First-principles data

r²SCAN run on Li2Ta3S6 (space group P6_3/mcm, no. 193) finished: logarithmic average phonon frequency ω_log = 17.8 meV, r2SCAN London penetration depth λL in the clean limit = 94 nm, clean-limit coherence length (r2SCAN) = 694 nm, r2SCAN-calculated λ × mean-squared phonon energy = 225 meV²